Computed values

When Ga₄ZnSr in P6/mmm, hexagonal is calculated with HSE06, the unit cell volume is 126.4 Å³, the number of formula units Z is 1 and the volume per atom is 21.06 Å³. When ScAsS in Pnma is calculated with r²SCAN, the conventional cell volume (12 atoms) is 218.5 Å³. When Ni₃Nb in Pm3̄n, cubic is calculated with rev-vdW-DF2, the unit cell volume is 99.27 Å³ and the number of atoms in the cell is 8. When PbCd₃Se₄ in R3m, rhombohedral is calculated with SevenNet-0 (machine-learned potential), the unit cell volume (hexagonal axes, 24 atoms) is 770.0 Å³. When NaMgZnBO3Br2 in R3 is calculated with r²SCAN, the unit cell volume (hexagonal axes, 27 atoms) is 572.4 Å³ and the volume per atom is 21.20 Å³. When strontium imide in Pnma, orthorhombic is calculated with optB86b-vdW, the conventional cell volume is 164.2 Å³, the number of formula units Z is 4 and the volume per atom is 13.68 Å³. When Rh₂SrH₇ in Fd3̄m, cubic is calculated with r²SCAN, the unit cell volume (Z = 8) is 690.4 Å³. When SnAuSb in P4/nmm, tetragonal is calculated with r²SCAN, the unit-cell volume is 155.5 Å³, the number of formula units Z is 2 and the volume per atom is 25.92 Å³. When La5CoGe2 in Pbam is calculated with r²SCAN, the conventional cell volume is 456.2 Å³, the number of formula units Z is 2 and the volume per atom is 28.51 Å³. When In₃CuLa in I4mm, tetragonal is calculated with PET-OMAD-S (machine-learned potential), the unit cell volume is 232.6 Å³ and the number of atoms in the cell is 10. We ran r2SCAN+rVV10 on SnIn₂ZnO₆ in Ibca, orthorhombic and found that its unit cell volume (80 atoms) is 980.8 Å³. When AuAg₃S₂ in R3̄m, rhombohedral is calculated with r2SCAN+rVV10, the unit-cell volume (hexagonal axes) is 447.8 Å³ and the number of formula units Z is 3. We ran PET-OMat-S (machine-learned potential) on OsSbTe in P2₁/c, monoclinic and found that its volume of the unit cell is 274.0 Å³, its number of formula units Z is 4 and its volume per atom is 22.83 Å³. When diaspore (aluminium oxide hydroxide) in Pnma, orthorhombic is calculated with vdW-DF3-opt2, the cell volume V is 118.7 Å³ and the number of formula units Z is 4. When Cs2BaCd2O4 in C2/m is calculated with HSE06, the unit-cell volume is 409.7 Å³, the number of formula units Z is 2 and the volume per atom is 22.76 Å³. We ran r²SCAN on Rh₅Sc₂UB₂ in P4/mbm, tetragonal and found that its unit-cell volume (20 atoms) is 291.0 Å³ and its volume per atom is 14.55 Å³. We ran r²SCAN on PdCoSr₂N in P4/mmm, tetragonal and found that its volume of the conventional unit cell (Z = 1) is 102.3 Å³. We ran PET-OMat-S (machine-learned potential) on KCs₂SbI₆ in Fm3̄m, cubic and found that its unit cell volume (40 atoms) is 2119 Å³. We ran r²SCAN on PbScO2F in P4mm and found that its volume of the unit cell (5 atoms) is 73.00 Å³. When Li2Sn5 in P4/mbm is calculated with PBEsol, the unit-cell volume is 321.0 Å³ and the number of formula units Z is 2. When Ba2AuP in Fm-3m is calculated with PBEsol, the volume of the unit cell (Z = 4) is 465.8 Å³ and the volume per atom is 29.11 Å³. When GaCsAsH in P3m1, trigonal is calculated with MS1, the volume of the unit cell is 101.0 Å³, the number of atoms in the cell is 4 and the volume per atom is 25.24 Å³. We ran optB88-vdW on Mo₂WTa in P2/m, monoclinic and found that its cell volume is 65.75 Å³ and its number of atoms in the cell is 4. We ran PBE on ordered PbHf₀.₅Ti₀.₅S₃ in Pmm2, orthorhombic and found that its conventional cell volume (10 atoms) is 258.8 Å³. When Bi₇YSi₈O₂₈ in C2, monoclinic is calculated with r2SCANh, the conventional cell volume (88 atoms) is 1202 Å³ and the volume per atom is 13.66 Å³. When La5Ag4Ga in P4/mmm is calculated with r²SCAN, the unit cell volume is 275.9 Å³ and the number of formula units Z is 1. When AlScGe in P2₁/m, monoclinic is calculated with LDA, the unit cell volume is 102.5 Å³, the number of atoms in the cell is 6 and the volume per atom is 17.08 Å³. We ran r2SCAN+D3(BJ) on Re₂TiS₃Se₃ in Cm, monoclinic and found that its unit cell volume (18 atoms) is 344.8 Å³. When Al₆NiRh₂Co₃ in Immm, orthorhombic is calculated with PBEsol, the conventional cell volume is 288.7 Å³, the number of formula units Z is 2 and the volume per atom is 12.03 Å³. We ran CHGNet 0.3.0 (machine-learned potential) on ZnS in P63/mmc and found that its conventional cell volume (Z = 2) is 67.13 Å³. When Mg₂SrN₂ in Pnma, orthorhombic is calculated with HSE06, the unit cell volume (Z = 4) is 279.0 Å³. When α-B in R-3m is calculated with r²SCAN, the unit-cell volume (hexagonal axes, 36 atoms) is 260.3 Å³.